Simulation summary

crystal & symmetry & system & functional & remark & result \\
\hline
hexagonal Zr3Al3C5(0001)/rhombohedral As(0001) junction & - & - & r2SCAN+rVV10 & - & W_sep 1.65 J/m2; minimum interfacial distance 2.42 Å; ΔΦ (Zr3Al3C5 relative to As) -1.57 eV \\
Rh(111) on top of Al2O3(11−20) (corundum structure) & - & - & r2SCAN+rVV10 & this method failed a lab check: a work of adhesion's change between two substrates & W_sep 1.78 J/m2; Wad (capped at 2γ_metal) 1.78 J/m2; wetting angle θ 110 degrees \\
Al8C3N4 & R-3m & - & r²SCAN & - & per-atom electron population of the occupied Al(3p) states 1.0; occupied Al 3p band centre relative to EF -5.77 eV; per-atom electron population of the occupied C(2p) states 3.9; occupied C 2p band centre relative to EF -3.63 eV; per-atom electron population of the occupied N(2p) states 4.5; occupied N 2p band centre relative to EF -5.19 eV \\
Y2MgPd3 & P-3m1 & - & r²SCAN & - & unscreened intraband plasma energy 4.64 eV; ħω of the lowest plasmon 11.36 eV; LSPR quality factor −ε′/ε″ (λ = 633 nm) 1.7; αs (opaque sample) 31 %; luminous transmittance of a 10 nm thick film 56 %; hyperbolic spectral bandwidth Δ(ħω) 0.00 eV \\
Rh2HgSe4 & Fd-3m & - & r²SCAN & - & electron band mass 0.31 m_e \\
Cd2ZnS3 & Imm2 & F on S's site, site 2b at 0 0.5 0.72 & r2SCAN with HSE06 band edges & further charges may be stable & transition level ε(+1/-1) measured from the VBM 2.24 eV; transition level ε(+1/-1) measured down from the CBM 0.13 eV \\
ZnGaInO4 & P2/m & tungsten-magnesium pair (W_{In}–Mg_{Zn}), compositionally ordered alloy & r²SCAN & Mg_Zn–W_In(+3) may not be converged; W_In(+3) may not be converged & Eb for (Mg_{Zn}-W_{In})[+3] formed from Mg_{Zn}[0] + W_{In}[+3] (positive if bound) 0.03 eV \\
Al2La & Imma & - & r²SCAN & - & total magnetic moment per atom 0.21 μB/atom \\
PdAgCsBr6 & P312 & - & r2SCAN+rVV10 shifted to the HSE06 gap & - & calculated blueshift of the absorption onset from the bandgap 0.05 eV; direct optical absorption onset E_onset at 10 μm⁻¹ 1.49 eV; direct optical absorption coefficient α at λ = 589 nm 0.00 per μm; ideal solar cell efficiency η (thickness L = 0.5 μm, direct absorption) 21.1 % \\
CrMo6Nb & Amm2 & - & r²SCAN & - & total magnetic moment per atom 0.09 μB/atom \\
Zn3LiKO4 & Cm & - & HSE & - & calculated direct gap Eg,dir 3.287 eV \\
Ag2Ni4Si7 & C2/m & - & r²SCAN & - & elastic constant C46 -17.3 GPa \\
cubic Au(111)/tetragonal Y2BiO2(103) junction & - & - & r2SCAN+rVV10 & - & W_sep 1.45 J/m2; minimum interfacial distance 2.53 Å; ΔΦ (Au relative to Y2BiO2) 1.51 eV \\
Al7Cu2Pt5 & Cmmm & - & BLYP & - & density of states N(E) averaged over approximately EF ± 0.4 eV 0.241 states/eV per atom \\
CuRb3F5 & P4/mbm & - & r²SCAN & - & hull distance 39 meV/atom; cohesive energy (E_coh) 3.75 eV/atom; theoretical density 4.02 g/cm³ \\
Hf2CSn(11-20) surface & R3m & 9.9 Å thick film & HSEsol & doubtful: it includes the strain energy of another functional's geometry & E_surf 2.36 J/m2 \\